DFT results

crystal  symmetry  method  absolute value of eQV_zz/h at the zinc nucleus [MHz]  highest pure quadrupole resonance frequency of zinc [MHz]  V_zz at the Al nucleus [×10²¹ V/m²]  aluminum electric field gradient (EFG) asymmetry parameter  absolute value of eQV_zz/h at the aluminum nucleus [MHz]  highest pure quadrupole resonance frequency of aluminum [MHz]
Al₂ZnMg₂  P4/mbm  r2SCAN  19.0  5.69  -0.68  0.21  2.40  0.715